{"compound": "CuEuSF", "space_group": "P4/nmm, #129", "method": "DFT (r2SCAN)", "Vzz(F) [×10²¹ V/m²]": 1.77, "EFG asymmetry parameter η at the F site": 0.00}
{"compound": "Pb₃P₆O₆N₈", "space_group": "P3̄, #147", "method": "DFT (r2SCAN)", "Vzz(P) [×10²¹ V/m²]": 4.39, "EFG asymmetry parameter η at the P site": 0.22, "Vzz(O) [×10²¹ V/m²]": 7.87, "EFG asymmetry parameter η at the O site": 0.23, "magnitude of CQ(O) [MHz]": 4.87, "highest NQR transition frequency for O [MHz]": 1.45}
{"compound": "W₃MgK₄O₁₂", "space_group": "P1̄, #2", "method": "DFT (r2SCAN)", "Vzz(Mg) [×10²¹ V/m²]": 1.61, "EFG asymmetry parameter η at the Mg site": 0.93, "magnitude of CQ(Mg) [MHz]": 7.75, "highest NQR transition frequency for Mg [MHz]": 2.08}
{"compound": "Sr3TiMoO7", "space_group": "Imm2", "method": "r²SCAN+U", "Vzz(Ti) [×10²¹ V/m²]": 2.32, "EFG asymmetry parameter η at the Ti site": 0.75, "magnitude of CQ(Ti) [MHz]": 13.9, "highest NQR transition frequency for Ti [MHz]": 2.80, "Vzz(Mo) [×10²¹ V/m²]": -4.24, "EFG asymmetry parameter η at the Mo site": 0.81}
{"compound": "LiRhC₂O₆", "space_group": "R3̄, #148", "method": "DFT (r2SCAN)", "Vzz(Li) [×10²¹ V/m²]": -0.075, "EFG asymmetry parameter η at the Li site": 0.00, "magnitude of CQ(Li) [MHz]": 0.072, "highest NQR transition frequency for Li [MHz]": 0.036, "Vzz(Rh) [×10²¹ V/m²]": -0.42, "EFG asymmetry parameter η at the Rh site": 0.00}
{"compound": "Sc₃AsOS", "space_group": "P2₁/m, #11", "method": "DFT (r2SCAN)", "Vzz(As) [×10²¹ V/m²]": 5.68, "EFG asymmetry parameter η at the As site": 0.30, "magnitude of CQ(As) [MHz]": 42.7, "highest NQR transition frequency for As [MHz]": 21.7, "Vzz(O) [×10²¹ V/m²]": 0.52, "EFG asymmetry parameter η at the O site": 0.28}
{"compound": "PaNiCsSe₃", "space_group": "P2₁/m, #11", "method": "r²SCAN+rVV10", "Vzz(Cs) [×10²¹ V/m²]": -7.98, "EFG asymmetry parameter η at the Cs site": 0.61, "magnitude of CQ(Cs) [MHz]": 0.662, "highest NQR transition frequency for Cs [MHz]": 0.136, "Vzz(Ni) [×10²¹ V/m²]": 4.71, "EFG asymmetry parameter η at the Ni site": 0.84}
{"compound": "AsPS3", "space_group": "Ima2", "method": "r²SCAN+rVV10", "Vzz(As) [×10²¹ V/m²]": -17.5, "EFG asymmetry parameter η at the As site": 0.41, "magnitude of CQ(As) [MHz]": 131, "highest NQR transition frequency for As [MHz]": 67.5, "Vzz(P) [×10²¹ V/m²]": -4.48, "EFG asymmetry parameter η at the P site": 0.48}